Calculated properties

Compound & Symmetry & System & Theory & Remark & Result \\
\hline
mercury beryllium selenide (HgBeSe2) & Pna21 & Se interstitial & HSE06 & further charges may be stable & trap level E_t − E_v (+2/0) 0.52 eV; trap depth E_c − E_t (+2/0) 1.39 eV \\
intermetallic Ba3In2Sn9 & Immm & - & r2SCAN & - & volume per atom 31.9 Å³/atom \\
BaCuScSeTe2 & Cmcm & Ba vacancy & DD-RSH-CAM & - & trap level E_t − E_v (0/-1) 0.01 eV; trap depth E_c − E_t (0/-1) 1.21 eV; trap level E_t − E_v (-1/-2) 0.06 eV; trap depth E_c − E_t (-1/-2) 1.17 eV \\
hexagonal lithium peroxide & - & electrons & r²SCAN+SOC & - & (PF/τ)_max (300 K) 7.2 ×10¹⁰ W/(m K² s); (PF/τ)_max (600 K) 21 ×10¹⁰ W/(m K² s); (PF/τ)_max (900 K) 38 ×10¹⁰ W/(m K² s) \\
AgAuIn2 & P-3m1 & - & PET-OMat-S (machine-learned potential) & - & lowest optical-branch frequency at the BZ center (negative for an imaginary mode) 62.19 cm^-1 \\
intermetallic Sr2Au2Zn3 & C2/m & - & r2SCAN & - & DOS(E_F) 0.50 per eV per atom \\
intermetallic SrScPt2In & I-4m2 & - & r2SCAN & - & spectral position of the reflectivity minimum 500 nm; reflectance at the local minimum of the reflection spectrum 35 % \\
nickel titanium germanide (Ni2TiGe) & Fm-3m & neutral Ti vacancy, Ti-rich & r2SCAN & - & formation enthalpy 0.16 eV \\